First-principles data

When Li4BiInO6 (space group P2/c) is calculated with G₀W₀@r2SCAN (with r2SCAN's spin-orbit coupling added), the computed least direct gap by G0W0 with spin-orbit coupling is 2.72 eV and the computed excess of the least direct gap over the band gap by G0W0 with spin-orbit coupling is 0.00 eV.